DFT results

- Ba2GaFe3O8 in P3: r2SCAN meta-GGA (remark: not the ground state) conventional cell volume 228.8 Å³, number of atoms in the cell 14
- BaSn2 in P6/mmm, No. 191: r2SCAN meta-GGA conventional cell volume 108.2 Å³, number of atoms in the cell 3
- Na5PS in P4/mmm: PBEsol+D3 conventional cell volume 147.3 Å³, number of formula units Z 1
- TiTa2Al9 in Fmmm, No. 69: DFT (PBEsol) conventional cell volume 747.8 Å³, number of atoms in the cell 48
- α-WCl6: rev-vdW-DF2 conventional cell volume (hexagonal axes) 525.0 Å³, number of atoms in the cell 21, volume per atom 25.00 Å³
- NaSiBO4 in I-4: r2SCAN meta-GGA conventional cell volume (Z = 2) 149.2 Å³
- In3NAs2 in P3m1, No. 156: DFT (PBEsol) conventional cell volume (12 atoms) 282.8 Å³
- YSc2In2N5 in Immm, No. 71: DFT (PBE) conventional cell volume (20 atoms) 256.0 Å³, volume per atom 12.80 Å³
- Hf2Ti3Ir in R-3m, No. 166: HISS conventional cell volume (hexagonal axes, 18 atoms) 324.7 Å³, volume per atom 18.04 Å³
- Cu2ZnSiS2Te2 in Fmm2, No. 42: DFT (PBEsol) conventional cell volume (32 atoms) 688.0 Å³, volume per atom 21.50 Å³
- LiTiNO in P-6m2, No. 187: DFT (PBEsol) conventional cell volume (4 atoms) 39.62 Å³
- FeAl2O4 in I4_1/amd, No. 141: r2SCAN meta-GGA conventional cell volume (Z = 4) 269.1 Å³, volume per atom 9.610 Å³